| compound | symmetry | system | functional | result |
|---|---|---|---|---|
| monoclinic Nb$_{2}$Br$_{7}$F$_{3}$ | C2 | - | an optimally tuned hybrid (PBE-based, with a spin-orbit correction) | calculated excess of the least direct gap over the band gap, by the optimally tuned hybrid 0.01 eV |
| tetragonal YScIn$_{2}$N$_{4}$ | P4mm | - | PET-OMat-S+D3(BJ) (machine-learned potential) | bulk modulus 167 GPa |
| cubic Li$_{2}$MgIr | P$\bar{4}$3m | - | r2SCAN | net moment 0.00 μB/atom |
| RhAgCu2 | P3m1 | - | PBEsol | bulk modulus 176 GPa |
| hexagonal NbCoB | P$\bar{6}$2m | spin polarization neglected | r2SCAN | density 8.31 g/cm³; cohesive energy 6.28 eV/atom; states at Fermi level 0.843 per eV per atom |
| hexagonal ThAgTl | P6$_{3}$mc | - | linear response in PBEsol | electron-phonon coupling λ 0.33 |
| Bi2InSbS2Te4 | Pm | sheet, 3 layers | SevenNet-0+D3(BJ) (machine-learned potential) | cleavage energy 0.41 J/m2 |
| tetragonal IrAu$_{3}$Be$_{2}$ | P4/mmm | - | r2SCAN | density 16.18 g/cm³; cohesive energy 4.48 eV/atom; states at Fermi level 0.20 per eV per atom |